α-SnO (space group P4/nmm), Pb substituting for Sn, 1 out of 16 | OFR2 (remark: doubtful: it includes the strain energy of another functional's geometry) | substitution energy: 0.13 eV
c-Si, defect pair of Zn at a substitutional site and a Si interstitial | hybrid DFT (HSE06) (remark: Zn_Si–Si_i(+1) has rearranged away from the named sites) | binding energy (positive if they attract) (Zn_Si(-1) + Si_i(+2) → Zn_Si–Si_i(+1)): 3.62 eV
delta-AuSn (space group P63/mmc), +1% uniaxial strain along [11-20], other dimensions held | PET-OMat-S (machine-learned potential) (remark: without LO-TO splitting) | top optical phonon: 152 cm-1
Zr$_2$NbSe$_6$ (space group C2/m) | r2SCAN+rVV10 | nearest neighbours (Nb–Se): 2.61 Å | nearest neighbours (Zr–Se): 2.68 Å
B$_2$NP (space group P-4m2), under biaxial strain of -1.5% in the (110) plane | RS-DDH | computed smallest direct gap: 1.947 eV
Li$_2$B$_6$O$_9$F$_2$ (space group Cc), O interstitial | DD-RSH-CAM | transition level above valence band (+2/+1): 0.39 eV | transition level below conduction band (+2/+1): 10.91 eV | transition level above valence band (+1/0): 4.08 eV | transition level below conduction band (+1/0): 7.21 eV | transition level above valence band (0/-1): 5.19 eV | transition level below conduction band (0/-1): 6.10 eV
TiTaNbW (space group F-43m) | DFT (r2SCAN) | states at Fermi level with spin-orbit coupling: 1.12 per eV per atom | cohesive energy with spin-orbit coupling: 6.53 eV/atom
Pu$_2$Ir$_3$Rh$_3$B$_4$ (space group P6/mmm), periodic 1/1 multilayer | DFT (r2SCAN) (remark: doubtful: it includes the strain energy of another functional's geometry) | energy of formation: -0.71 eV/atom